IrSi/Si(110) Schottky contact, with interfacial C
functional: r²SCAN
specific interfacial energy: 1.18 J/m²

TaGaO4 (No. 65), electron transport
functional: r2SCAN+SOC
peak thermoelectric power factor per relaxation time at 600 K for a thermopower magnitude of 100 μV/K or more: 13 ×10¹⁰ W/(m K² s)